Calculated properties

Calculations on the (010) surface of Rh2SnAs (P21/c) with RPBE (remark: on (010), next to Rh) yield a barrier to splitting gaseous H2 in RPBE of 0.20 eV, a transition-state energy for splitting H2 in RPBE of 0.20 eV and an energy of H2's fragments side by side in RPBE of 0.09 eV.